DFT results

Within r2SCAN, Cs$_2$Ti$_6$O$_{13}$ (space group C2/m, #12) is found to have a mean Bader effective charge Q$_B$ of Cs of 0.87 e, a mean Bader effective charge Q$_B$ of Ti of 2.32 e and a mean Bader effective charge Q$_B$ of O of -1.21 e.